Calculated properties

According to r2SCAN+U, Ruddlesden-Popper Sr<sub>3</sub>Fe<sub>2</sub>O<sub>6</sub> (at T = 300 K) has a median free path of the heat carriers of 23 nm, a median group velocity of heat-carrying phonons of 3.3 km s⁻¹ and a median τ<sub>ph</sub> (heat carriers) of 6.2 ps. According to r2SCAN meta-GGA, NaGeNbO<sub>5</sub> in P2<sub>1</sub>/c (at T = 600 K) has a median free path of the heat carriers of 4.7 nm, a median group velocity of heat-carrying phonons of 2.7 km s⁻¹ and a median τ<sub>ph</sub> (heat carriers) of 1.6 ps. According to r2SCAN+rVV10, Pt2GeO6 in C2/m (at 300 K) has a median free path of the heat carriers of 130 nm, a median group velocity of heat-carrying phonons of 3.8 km s⁻¹ and a median τ<sub>ph</sub> (heat carriers) of 32 ps. According to r2SCAN+U, Mg<sub>3</sub>FeSi<sub>2</sub>O<sub>8</sub> in Pmc2<sub>1</sub> (at T = 300 K) has a median free path of the heat carriers of 30 nm, a median group velocity of heat-carrying phonons of 4.3 km s⁻¹ and a median τ<sub>ph</sub> (heat carriers) of 6.6 ps. At the r2SCAN meta-GGA level, BaCdPF in P4/nmm (at T = 300 K) shows a median free path of the heat carriers of 31 nm, a median group velocity of heat-carrying phonons of 2.0 km s⁻¹ and a median τ<sub>ph</sub> (heat carriers) of 14 ps. According to r2SCAN meta-GGA, CoGe in Pnma (at T = 600 K) has a median free path of the heat carriers of 14 nm, a median group velocity of heat-carrying phonons of 2.9 km s⁻¹ and a median τ<sub>ph</sub> (heat carriers) of 4.4 ps. According to r2SCAN meta-GGA, SbB<sub>2</sub>O<sub>4</sub>F in P3<sub>2</sub> (at T = 300 K) has a median free path of the heat carriers of 43 nm, a median group velocity of heat-carrying phonons of 2.9 km s⁻¹ and a median τ<sub>ph</sub> (heat carriers) of 9.7 ps. According to r2SCAN meta-GGA, SrCuScS3 in Cmcm (at 600 K) has a median free path of the heat carriers of 6.7 nm, a median group velocity of heat-carrying phonons of 2.8 km s⁻¹ and a median τ<sub>ph</sub> (heat carriers) of 2.8 ps. According to r2SCAN+U, CaNi(CO<sub>3</sub>)<sub>2</sub> in R-3 (at T = 600 K) has a median free path of the heat carriers of 11 nm, a median group velocity of heat-carrying phonons of 3.6 km s⁻¹ and a median τ<sub>ph</sub> (heat carriers) of 2.3 ps. According to r2SCAN meta-GGA, Ca<sub>3</sub>AlP<sub>3</sub> in Pnma (at T = 300 K) has a median free path of the heat carriers of 16 nm, a median group velocity of heat-carrying phonons of 2.9 km s⁻¹ and a median τ<sub>ph</sub> (heat carriers) of 5.2 ps. At the r2SCAN meta-GGA level, Ca<sub>5</sub>SeS<sub>4</sub> in C2/m (at T = 600 K) shows a median free path of the heat carriers of 17 nm, a median group velocity of heat-carrying phonons of 3.0 km s⁻¹ and a median τ<sub>ph</sub> (heat carriers) of 5.5 ps. According to r2SCAN meta-GGA, AgMgPt<sub>2</sub>O<sub>6</sub> in Cmmm (at T = 600 K) has a median free path of the heat carriers of 22 nm, a median group velocity of heat-carrying phonons of 2.9 km s⁻¹ and a median τ<sub>ph</sub> (heat carriers) of 7.2 ps. According to r2SCAN+rVV10, PtGeSeS<sub>2</sub> in C2/m (at T = 300 K) has a median free path of the heat carriers of 86 nm, a median group velocity of heat-carrying phonons of 2.6 km s⁻¹ and a median τ<sub>ph</sub> (heat carriers) of 31 ps. At the r2SCAN meta-GGA level, KPO<sub>3</sub>NH<sub>3</sub> in P2<sub>1</sub>/c (at T = 300 K) shows a median free path of the heat carriers of 9.6 nm, a median group velocity of heat-carrying phonons of 2.5 km s⁻¹ and a median τ<sub>ph</sub> (heat carriers) of 3.7 ps. At the r2SCAN+rVV10 level, La<sub>3</sub>CuSiSe<sub>7</sub> in P6<sub>3</sub> (at T = 300 K) shows a median free path of the heat carriers of 37 nm, a median group velocity of heat-carrying phonons of 2.1 km s⁻¹ and a median τ<sub>ph</sub> (heat carriers) of 18 ps. According to r2SCAN+rVV10, CdAs<sub>2</sub> in Pna2<sub>1</sub> (at T = 300 K) has a median free path of the heat carriers of 170 nm, a median group velocity of heat-carrying phonons of 1.9 km s⁻¹ and a median τ<sub>ph</sub> (heat carriers) of 77 ps. According to r2SCAN meta-GGA, Cu<sub>2</sub>GaAlO<sub>4</sub> in P-3m1 (at T = 300 K) has a median free path of the heat carriers of 160 nm, a median group velocity of heat-carrying phonons of 4.1 km s⁻¹ and a median τ<sub>ph</sub> (heat carriers) of 37 ps. According to r2SCAN meta-GGA, epsilon-Fe2N-type W<sub>2</sub>C (at T = 300 K) has a median free path of the heat carriers of 40 nm, a median group velocity of heat-carrying phonons of 2.0 km s⁻¹ and a median τ<sub>ph</sub> (heat carriers) of 27 ps. At the r2SCAN meta-GGA level, ZnGeTeO<sub>6</sub> in P312 (at T = 300 K) shows a median free path of the heat carriers of 27 nm, a median group velocity of heat-carrying phonons of 3.4 km s⁻¹ and a median τ<sub>ph</sub> (heat carriers) of 7.7 ps. According to r2SCAN+rVV10, NdSBr in P2<sub>1</sub>/c (at T = 300 K) has a median free path of the heat carriers of 11 nm, a median group velocity of heat-carrying phonons of 1.7 km s⁻¹ and a median τ<sub>ph</sub> (heat carriers) of 7.0 ps. According to r2SCAN+rVV10, BiScSe3 in P21/m (at 600 K) has a median free path of the heat carriers of 16 nm, a median group velocity of heat-carrying phonons of 1.7 km s⁻¹ and a median τ<sub>ph</sub> (heat carriers) of 9.5 ps. According to r2SCAN+rVV10, GeTeSe in C2/m (at T = 600 K) has a median free path of the heat carriers of 4.7 nm, a median group velocity of heat-carrying phonons of 2.0 km s⁻¹ and a median τ<sub>ph</sub> (heat carriers) of 1.7 ps. At the r2SCAN meta-GGA level, wurtzite-derived Mg<sub>2</sub>PN<sub>3</sub> (at T = 600 K) shows a median free path of the heat carriers of 32 nm, a median group velocity of heat-carrying phonons of 5.4 km s⁻¹ and a median τ<sub>ph</sub> (heat carriers) of 5.7 ps. At the r2SCAN meta-GGA level, SrZnV2O7 in P21/c (at 300 K) shows a median free path of the heat carriers of 19 nm, a median group velocity of heat-carrying phonons of 2.8 km s⁻¹ and a median τ<sub>ph</sub> (heat carriers) of 5.6 ps. According to r2SCAN meta-GGA, BaAl<sub>4</sub>O<sub>7</sub> in Pnma (at T = 300 K) has a median free path of the heat carriers of 2.3 nm, a median group velocity of heat-carrying phonons of 2.0 km s⁻¹ and a median τ<sub>ph</sub> (heat carriers) of 1.3 ps. At the r2SCAN meta-GGA level, L10 FePd (at T = 300 K) shows a median free path of the heat carriers of 9.1 nm, a median group velocity of heat-carrying phonons of 2.7 km s⁻¹ and a median τ<sub>ph</sub> (heat carriers) of 3.3 ps. According to r2SCAN+rVV10, PbBi<sub>2</sub>Po<sub>2</sub>S<sub>2</sub> in R-3m (at T = 300 K) has a median free path of the heat carriers of 18 nm, a median group velocity of heat-carrying phonons of 1.2 km s⁻¹ and a median τ<sub>ph</sub> (heat carriers) of 15 ps. At the r2SCAN meta-GGA level, MgZn<sub>7</sub>Se<sub>8</sub> in F-43m (at T = 600 K) shows a median free path of the heat carriers of 61 nm, a median group velocity of heat-carrying phonons of 2.0 km s⁻¹ and a median τ<sub>ph</sub> (heat carriers) of 24 ps. According to r2SCAN meta-GGA, La6MnSn2S14 in P3 (at 600 K) has a median free path of the heat carriers of 22 nm, a median group velocity of heat-carrying phonons of 2.5 km s⁻¹ and a median τ<sub>ph</sub> (heat carriers) of 6.7 ps. At the r2SCAN meta-GGA level, Fe3Ga4 in C2/m (at 300 K) shows a median free path of the heat carriers of 22 nm, a median group velocity of heat-carrying phonons of 2.5 km s⁻¹ and a median τ<sub>ph</sub> (heat carriers) of 7.6 ps. At the r2SCAN meta-GGA level, BaSrCuO3 in C2/m (at 600 K) shows a median free path of the heat carriers of 16 nm, a median group velocity of heat-carrying phonons of 2.8 km s⁻¹ and a median τ<sub>ph</sub> (heat carriers) of 5.2 ps. According to r2SCAN+rVV10, BeSiSb<sub>2</sub> in I-42d (at T = 300 K) has a median free path of the heat carriers of 310 nm, a median group velocity of heat-carrying phonons of 2.5 km s⁻¹ and a median τ<sub>ph</sub> (heat carriers) of 130 ps.